compound	space group	functional	result
HfUNa2Se4	P2/m	r2SCAN	states at Fermi level with spin-orbit coupling 0.41 per eV per atom
SnRu5Nb2B2	P4/mbm	r2SCAN	states at Fermi level with spin-orbit coupling 0.32 per eV per atom
Ru4Hf3Ge	Pmmm	r2SCAN	states at Fermi level with spin-orbit coupling 0.08 per eV per atom
Hg2MnTa2Se6	C2/m	r2SCAN+rVV10	states at Fermi level with spin-orbit coupling 0.07 per eV per atom
Zr3IrPtAuZn3	P-6	r2SCAN	states at Fermi level with spin-orbit coupling 0.49 per eV per atom
CrPd14Bi	P4/mmm	r2SCAN	states at Fermi level with spin-orbit coupling 1.28 per eV per atom
AuPtBa2N	P4/mmm	r2SCAN+rVV10	states at Fermi level with spin-orbit coupling 0.43 per eV per atom
Sn6Nb6Y	Immm	r2SCAN	states at Fermi level with spin-orbit coupling 0.24 per eV per atom
CuPd14Hf	P4/mmm	r2SCAN	states at Fermi level with spin-orbit coupling 1.01 per eV per atom
Zn2Pt2Sr	I4/mmm	r2SCAN	states at Fermi level with spin-orbit coupling 0.26 per eV per atom
Ru2Nb3Ta2	C2/m	r2SCAN	states at Fermi level with spin-orbit coupling 0.51 per eV per atom; cohesive energy with spin-orbit coupling 6.90 eV/atom
Am2RbCl6	P-31m	r2SCAN+rVV10	states at Fermi level with spin-orbit coupling 1.54 per eV per atom
BiBaP	Cmcm	r2SCAN+rVV10	states at Fermi level with spin-orbit coupling 0.42 per eV per atom
Sn3La5Sr	P63/mcm	r2SCAN	states at Fermi level with spin-orbit coupling 0.55 per eV per atom
CaPt4Bi12	Im-3	r2SCAN+rVV10	states at Fermi level with spin-orbit coupling 0.51 per eV per atom
Ga3Ir2Sc	Cmcm	r2SCAN	states at Fermi level with spin-orbit coupling 0.37 per eV per atom
NbCoIr2	Amm2	r2SCAN	states at Fermi level with spin-orbit coupling 0.41 per eV per atom; cohesive energy with spin-orbit coupling 6.42 eV/atom
TaPdBa2O6	Fm-3m	r2SCAN	states at Fermi level with spin-orbit coupling 0.13 per eV per atom
ZrNiAuAl	P-6m2	r2SCAN	states at Fermi level with spin-orbit coupling 0.52 per eV per atom
Al2PtCa	Cmcm	r2SCAN	states at Fermi level with spin-orbit coupling 0.38 per eV per atom; cohesive energy with spin-orbit coupling 4.53 eV/atom
GaNiIr2	Fm-3m	r2SCAN	states at Fermi level with spin-orbit coupling 0.75 per eV per atom
Pu2LuO6	Immm	r2SCAN	states at Fermi level with spin-orbit coupling 0.20 per eV per atom
La3AlSn	C2/m	r2SCAN	states at Fermi level with spin-orbit coupling 0.56 per eV per atom
Hg2CuTlF8	P-1	r2SCAN	states at Fermi level with spin-orbit coupling 0.05 per eV per atom